First-principles data

Electron carriers in CsSn2Cl5 [I4/mcm] was studied in HSE06+SOC, where its maximum PF/τ at 300 K equals 23 ×10¹⁰ W/(m K² s), its maximum PF/τ at 600 K equals 43 ×10¹⁰ W/(m K² s) and its maximum PF/τ at 900 K equals 60 ×10¹⁰ W/(m K² s).
olivine MgNiSiO4 was studied in r2SCAN+U, where its band gap pressure coefficient equals 11.0 meV/GPa, its theoretical volumetric deformation potential of the energy gap equals -1.61 eV, its theoretical rate of change of the minimum vertical gap with the natural logarithm of volume equals -1.99 eV, its d ln M/d ln V equals 0.04 and its inverse volume compressibility equals 147 GPa.
GaGe2Sb [I-42d] (at 4.5 GPa) was studied in DFT-r2SCAN, where its lowest Γ-point phonon frequency excluding acoustic modes (imaginary reported as negative) equals 56.31 1/cm.
NdMgCu4 [F-43m] was studied in DFT-r2SCAN, where its volume-normalised absorption cross-section of a small spherical particle in water over 400–700 nm equals 21 μm²/μm³ and its volume-normalised absorption cross-section of a small spherical particle in water over 700–1350 nm equals 4.1 μm²/μm³.
Within DFT-r2SCAN, SrZn4 [I4/mmm] is found to have a shear modulus G of 23.8 GPa, an E-modulus of 62.5 GPa, a Poisson ratio (ν) of 0.31, a density ρ of 5.79 g/cm^3, an inverse volume compressibility of 55.4 GPa and an A^U of 1.0.
C8H5NOS2 [Pna21] was studied in r2SCAN+rVV10, where its enthalpy of formation equals -0.04 eV/atom.
cobalt arsenide sulfide (CoAsS) [Pca21] (at 300 K) was studied in DFT-r2SCAN, where its κL along a equals 30 W/mK, its lattice contribution to the b-axis thermal conductivity equals 26 W/mK and its lattice thermal conductivity κl in the c direction equals 32 W/mK.
Within DFT-r2SCAN, Li3Al2 [R-3m] is found to have a λe-ph of 0.28, a Σλ_ν/λ for the three lowest phonon branches (ν = 1–3) of 39 %, a superconducting critical temperature Tc of 0.00 K, an anisotropic superconducting transition temperature of 0.00 K, an electronic specific heat coefficient γ including electron-phonon enhancement of 2.8 mJ/(K² mol of formula units) and a Fermi-level density of states g(EF) summed over spin of 0.18 per eV per atom.